Calculated properties

| crystal | symmetry | system | functional | result |
|---|---|---|---|---|
| MgZnSnSe4 | I-4 | electrons | HSE06 + spin-orbit coupling | Seebeck coefficient at 300 K (doping 1e+18 per cm³) -295 μV/K; Seebeck coefficient at 300 K (doping 1e+19 per cm³) -123 μV/K; Seebeck coefficient at 300 K (doping 1e+20 per cm³) -34 μV/K |
| Cs2RbCrCl6 | Fm-3m | - | HSE06 | calculated least direct gap 4.42 eV |
| ScY2LaSe6 | R3 | mobile holes (h⁺) | r2SCAN + spin-orbit coupling | Seebeck coefficient at 300 K (doping 1e+18 per cm³) 472 μV/K; Seebeck coefficient at 300 K (doping 1e+19 per cm³) 282 μV/K; Seebeck coefficient at 300 K (doping 1e+20 per cm³) 143 μV/K; Seebeck coefficient at 300 K (doping 1e+21 per cm³) 70 μV/K |
| Sr2Mg4InGe3 | P-4m2 | - | r2SCAN | calculated band gap 0.0 eV |
| ScF3 | R-3c | electrons | HSE06 + spin-orbit coupling | highest power factor over relaxation time (300 K) 42 ×10¹⁰ W/(m K² s); highest power factor over relaxation time (600 K) 74 ×10¹⁰ W/(m K² s); highest power factor over relaxation time (900 K) 91 ×10¹⁰ W/(m K² s) |
| Ga4InP4Sb | Cm | - | r2SCAN | formation energy -0.4 eV per atom |
| C8H6S2 | P2_1/c | - | SCC-DFTB+LJ (tight binding) | mean electron effective mass 7.62 electron masses |
| SnK2As2S6 | P-3 | mobile holes (h⁺) | HSE06 + spin-orbit coupling | Seebeck coefficient at 600 K (doping 1e+18 per cm³) 764 μV/K; Seebeck coefficient at 600 K (doping 1e+19 per cm³) 566 μV/K; Seebeck coefficient at 600 K (doping 1e+20 per cm³) 367 μV/K; Seebeck coefficient at 600 K (doping 1e+21 per cm³) 168 μV/K |
| Hf3O3N2 | Cm | O vacancy, site 2a at 0.91 0 0.82 | DD-RSH-CAM | transition level above valence band (-1/-2) 4.90 eV; transition level below conduction band (-1/-2) 0.46 eV |
| Zr6MnSe2 | P-62m | - | r2SCAN | mean Bader basin volume (Zr) 18.0 Å³; mean Bader basin volume (Mn) 21.1 Å³; mean Bader basin volume (Se) 24.4 Å³ |
| HfBa4O6 | R-3c | at 300 K | r2SCAN | lattice thermal conductivity (a) 2.0 W/(m K); lattice thermal conductivity (b) 2.0 W/(m K); lattice thermal conductivity (c) 3.0 W/(m K) |
| Zn3Ag2Ca | P6/mmm | - | r2SCAN | mean Bader charge (Ca) 1.41 e; mean Bader charge (Ag) -0.58 e; mean Bader charge (Zn) -0.09 e |
| PtTe5 | P2/m | - | r2SCAN+rVV10 | elastic constant (C46) -17.2 GPa |
| Na2S2O5 | P2_1/c | - | r2SCAN + spin-orbit coupling | valence spin splitting 0.00 meV; valence spin splitting coefficient α 0.00 eV Å; conduction spin splitting 0.00 meV; conduction spin splitting coefficient α 0.00 eV Å |
| hexagonal Be3N2 | - | - | HSE06 | lowest optical phonon at the zone centre (negative if imaginary) 249.0 cm⁻¹ |
| CrCuS2 (11-20) surface | R3m | top layer CrCuS2, then CrCuS2 | r2SCAN | moment within spheres of topmost atoms (Cr) 2.80 μB |